DFT (PBE) run on K2HN (R3m, no. 160) finished: unit cell volume (hexagonal axes, 12 atoms) = 258.9 Å³
DFT (PBEsol) run on PrOBr (praseodymium oxybromide) (P4/nmm, no. 129) finished: conventional cell volume = 123.7 Å³, number of formula units Z = 2
DFT (PBEsol) run on LiNaTeF6 (P312, no. 149) (remark: doubtful) finished: volume of the conventional unit cell (Z = 1) = 121.3 Å³
r2SCAN meta-GGA run on NaZr7Al6C10Bi2 (P-3m1, no. 164) finished: unit cell volume (26 atoms) = 369.5 Å³
OFR2 run on Al5P2As3 (Imm2, no. 44) finished: unit cell volume = 434.8 Å³, number of atoms in the cell = 20
PET-OMat-S+D3(BJ) (machine-learned potential) run on CaHI (calcium hydride iodide) (P4/nmm, no. 129) finished: unit cell volume (6 atoms) = 135.2 Å³
r2SCAN meta-GGA run on ScAu2Zn (Fm-3m) finished: unit cell volume (Z = 4) = 279.6 Å³
DFT (PBEsol) run on CdNi2AgSc4 (R-3m, no. 166) finished: unit-cell volume (hexagonal axes, Z = 3) = 426.1 Å³
r2SCAN meta-GGA run on Ag3Zr (P6_3/mmc, no. 194) finished: unit-cell volume = 148.9 Å³, number of atoms in the cell = 8
r2SCAN meta-GGA run on NbTaLi2O6 (R3, no. 146) finished: unit cell volume (hexagonal axes) = 316.1 Å³, number of atoms in the cell = 30
MACE-MPA-0+D3(BJ) (machine-learned potential) run on ZrGe2SiO8 (Pm, no. 6) finished: volume of the conventional unit cell = 119.4 Å³, number of atoms in the cell = 12
r2SCAN meta-GGA run on hexagonal close-packed lithium metal finished: unit cell volume (2 atoms) = 42.28 Å³
PET-MAD-S 1.6+D3(BJ) (machine-learned potential) run on InGa2Al3P6 (R3) finished: cell volume (hexagonal axes) = 754.0 Å³, number of formula units Z = 3
GFN1-xTB (tight binding) run on GeSi5C6 (P-4m2, no. 115) finished: unit cell volume = 137.1 Å³, number of atoms in the cell = 12
r²SCAN+rVV10 run on In3IBr2 (Cmcm, no. 63) finished: cell volume V (Z = 4) = 786.2 Å³
r2SCAN meta-GGA run on Ta2TiGe6 (C222, no. 21) finished: unit cell volume = 286.1 Å³, number of atoms in the cell = 18, volume per atom = 15.90 Å³
DFT (PBEsol) run on In2SbAs (P-4m2, no. 115) finished: unit cell volume = 250.9 Å³, number of formula units Z = 2
DFT (PBE) run on Nb4CN3 (Cmmm, no. 65) finished: unit cell volume = 175.7 Å³, number of atoms in the cell = 16
MACE-MPA-0+D3(BJ) (machine-learned potential) run on Zn2SSe (P3m1, no. 156) finished: volume of the unit cell (4 atoms) = 84.75 Å³
vdW-DF3-opt2 run on InScO (R-3m, no. 166) finished: unit cell volume (hexagonal axes) = 315.5 Å³, number of atoms in the cell = 18
DFT-LDA run on InAlSbP (Cm) finished: unit cell volume (24 atoms) = 633.6 Å³
DFT (PBEsol) run on AlIn3N2Sb2 (Pm, no. 6) finished: conventional cell volume = 161.1 Å³, number of atoms in the cell = 8
MACE-MPA-0 (machine-learned potential) run on Al5ScN6 (P3m1, no. 156) finished: conventional cell volume (Z = 1) = 135.9 Å³, volume per atom = 11.33 Å³
DFT (PBEsol) run on CaCuO2 (Cmmm) finished: unit-cell volume (16 atoms) = 189.6 Å³
r2SCAN meta-GGA run on Hg3Rb2S4 (Ibam, no. 72) finished: cell volume (Z = 4) = 1016 Å³, volume per atom = 28.22 Å³
rVV10 run on TlSiS3 (P-31m, no. 162) finished: volume of the conventional unit cell (10 atoms) = 235.0 Å³
r2SCAN meta-GGA run on ZrInCuS3 (Pnma, no. 62) finished: unit cell volume (Z = 4) = 529.0 Å³
DFT (PBEsol) run on Cu2CaGeSi (I4mm, no. 107) finished: unit cell volume = 163.0 Å³, number of formula units Z = 2, volume per atom = 16.30 Å³
PET-OMat-S (machine-learned potential) run on ScBiFe2O6 (R3) finished: unit cell volume (hexagonal axes, Z = 3) = 362.9 Å³, volume per atom = 12.10 Å³
r²SCAN+rVV10 run on Ba2Au5Sb3 (Ibam) finished: volume of the unit cell = 1022 Å³, number of formula units Z = 4, volume per atom = 25.56 Å³
rSCAN run on ScSbS (P4/nmm) finished: unit cell volume = 136.2 Å³, number of atoms in the cell = 6
SevenNet-0 (machine-learned potential) run on face-centered cubic silver finished: unit cell volume (4 atoms) = 72.37 Å³